Calculated properties

Calculations on Ag₂PdO₂ (Immm) with revPBE+D3 yield a volume of the unit cell of 134.6 Å³ and a number of formula units Z of 2. With r²SCAN+rVV10, we obtain for K₂NaAu (Cmcm) a unit-cell volume (Z = 4) of 633.8 Å³. With GGA-PBEsol, we obtain for Au₂Pb (Fm3̄m) a cell volume of 285.8 Å³ and a number of formula units Z of 4. With PET-OMat-S (machine-learned potential), we obtain for Zr₂S (P6₃/mmc) a cell volume V (6 atoms) of 122.3 Å³. Calculations on fcc Au with vdW-DF-cx yield a cell volume of 70.07 Å³ and a number of atoms in the cell of 4. Calculations on Fe₂Co (P3̄m1) with r²SCAN yield a unit cell volume (6 atoms) of 68.46 Å³. With GGA-PBEsol, we obtain for FeGa₂ (Pmmm) a volume of the unit cell of 44.33 Å³ and a number of atoms in the cell of 3. Calculations on In2O3 (R3m) with PBE+D3 yield a cell volume (hexagonal axes) of 209.6 Å³, a number of formula units Z of 3 and a volume per atom of 13.98 Å³. With GGA-PBEsol, we obtain for PbCaSn₂O₆ (P4/mmm) a conventional cell volume (Z = 1) of 133.0 Å³. With r²SCAN+rVV10, we obtain for C₁₀H₁₆BrCuN₄S₂ (C2/c) a volume of the unit cell (136 atoms) of 1474 Å³. With r²SCAN+rVV10, we obtain for C6H12CaN4O9S2 (P-1) a unit cell volume (68 atoms) of 655.5 Å³ and a volume per atom of 9.640 Å³. With r²SCAN, we obtain for Sc₆Ni₂Pd (Immm) a conventional cell volume (Z = 4) of 692.3 Å³. With rMS-RPBEl, we obtain for YAgSe₂ (P2/m) a cell volume V (8 atoms) of 214.1 Å³. Calculations on SrZrO3 (Pnma) with PBE0 yield a volume of the unit cell (20 atoms) of 275.8 Å³. Calculations on SrHfO3 (Amm2) with GGA-PBE yield a cell volume of 143.8 Å³ and a number of atoms in the cell of 10. Calculations on post-perovskite CaIrO₃ with HSE06+D3 yield a unit cell volume (Z = 4) of 219.2 Å³.